DFT results

1. Si(CN2)2 (space group P-4n2): rev-vdW-DF2 cell volume V 232.0 Å³, number of formula units Z 2
2. CaAl2Si2-type BaMg₂As₂: r2SCAN cell volume V 134.8 Å³, number of formula units Z 1, volume per atom 26.96 Å³